Calculated properties

Calculations on MgRhZn (#74) with DFT-r2SCAN yield a states at the Fermi level per eV per atom of its element (Rh 4d) of 0.50 and a states at the Fermi level per eV per atom of its element (Zn 3d) of 0.013. With DFT-r2SCAN, we obtain for RuIr6Ga (#123) a states at the Fermi level per eV per atom of its element (Ru 4d) of 0.72, a states at the Fermi level per eV per atom of its element (Ir 5d) of 0.57, a states at the Fermi level per eV per atom of its element (Ga 4s) of 0.013 and a states at the Fermi level per eV per atom of its element (Ga 4p) of 0.096. With DFT-r2SCAN, we obtain for Mn2Zn (Cmcm) a states at the Fermi level per eV per atom of its element (Mn 3d) of 0.59 and a states at the Fermi level per eV per atom of its element (Zn 3d) of 0.015. With DFT-r2SCAN, we obtain for VPd5Pt4 (#12) a states at the Fermi level per eV per atom of its element (V 3d) of 0.61, a states at the Fermi level per eV per atom of its element (Pd 4d) of 0.87 and a states at the Fermi level per eV per atom of its element (Pt 5d) of 0.91.